Computed values

Calculations on C4H4Cl2HgN2O (space group P2_1/c, no. 14) (at 6 GPa) with HSE06+D3 (remark: doubtful: two programs disagree under rVV10) yield a mean electron effective mass of 1.36 m_e. With r2SCAN+rVV10, we obtain for Ba4SeS3 (space group P2/m, no. 10) a mean electron effective mass of 0.61 m_e. Calculations on LiNb3Rh4Bi4 (space group I-42m) with DFT (r2SCAN) yield a mean electron effective mass of 0.52 m_e. With r2SCAN+U, we obtain for Ce6OsBr10 (space group P-1, no. 2) a mean electron effective mass of 38.00 m_e. With DFT (r2SCAN), we obtain for MgZn2MnS4 (space group I-42m, no. 121) a mean electron effective mass of 0.37 m_e. Calculations on Be3Zn5S7Se (space group P3m1) with DFT (r2SCAN) yield a mean electron effective mass of 0.26 m_e. Calculations on Na2NiS2 (space group Cmc21) with DFT (r2SCAN) yield a mean electron effective mass of 0.89 m_e. With r2SCAN+U, we obtain for MnInWO6 (space group P4_2nm, no. 102) a mean electron effective mass of 4.50 m_e. With r2SCAN+rVV10, we obtain for Cd3BeTe4 (space group P-43m, no. 215) a mean electron effective mass of 0.14 m_e. With DFT (r2SCAN), we obtain for RuSbS (space group P21/c) a mean electron effective mass of 1.80 m_e. Calculations on MgZn5S6 (space group C222, no. 21) (uniaxial [001] strain of -3%, laterally clamped) with hybrid DFT (HSE06) yield a mean electron effective mass of 0.21 m_e. Calculations on NaNiCo3O8 (space group C2/m, no. 12) with r2SCAN+U yield a mean electron effective mass of 6.50 m_e. Calculations on Mg2AlGa3O8 (space group Cm, no. 8) with EV93 yield a mean electron effective mass of 0.31 m_e. With r2SCAN+rVV10, we obtain for antimony sulfobromide (space group Pnma, no. 62) a mean electron effective mass of 0.48 m_e. Calculations on Ba2SeS (space group R3m, no. 160) with r2SCAN+rVV10 yield a mean electron effective mass of 0.57 m_e. Calculations on orthorhombic Ru2Ge3 with DFT (r2SCAN) yield a mean electron effective mass of 1.90 m_e. Calculations on CaY2SnO6 (space group R-3, no. 148) with DFT (r2SCAN) yield a mean electron effective mass of 0.46 m_e. With r2SCAN+D3(BJ), we obtain for BiSb5Se9 (space group Cm, no. 8) (remark: doubtful: the gap is so narrow that the bands may be inverted) a mean electron effective mass of 0.14 m_e. With r2SCAN+rVV10, we obtain for CsHgIBr2 (space group P2_1/m, no. 11) a mean electron effective mass of 0.50 m_e. With r2SCAN+rVV10, we obtain for Cs2AuVS4 (space group Fddd, no. 70) a mean electron effective mass of 3.90 m_e. Calculations on Ag3BiSe3 (space group R-3, no. 148) with r2SCAN+rVV10 yield a mean electron effective mass of 0.28 m_e. Calculations on Ca2CN2F2 (space group P-3m1) with DFT-PBEsol yield a mean electron effective mass of 0.65 m_e. Calculations on Mg6S5Se (space group C2/m, no. 12) with DFT-PBEsol (remark: doubtful) yield a mean electron effective mass of 0.33 m_e. With DFT (r2SCAN), we obtain for KFeNbSe3 (space group P2_1/m, no. 11) a mean electron effective mass of 0.95 m_e. With vdW-DF2, we obtain for K4InBr5 (space group I4/m, no. 87) a mean electron effective mass of 0.54 m_e. With r2SCAN+rVV10, we obtain for Cs2Hg2UCl6 (space group C2/m, no. 12) a mean electron effective mass of 49.00 m_e. With DFT (r2SCAN), we obtain for KNa2PuO5 (space group Immm, no. 71) a mean electron effective mass of 4.80 m_e. With r2SCAN+D3(BJ), we obtain for tin monoxide (space group Cmce, no. 64) (at 6 GPa) a mean electron effective mass of 0.24 m_e. Calculations on barium yttrium oxide (space group Fd-3m, no. 227) with DFT (r2SCAN) yield a mean electron effective mass of 0.49 m_e. Calculations on RbK2Ni2F7 (space group I4/mmm, no. 139) with r2SCAN+U yield a mean electron effective mass of 4.50 m_e. With DFT (r2SCAN), we obtain for Zn3(BO3)2 (space group P-1) a mean electron effective mass of 0.46 m_e. Calculations on Pb2SnZnSe4 (space group Pm, no. 6) with TASK yield a mean electron effective mass of 0.54 m_e.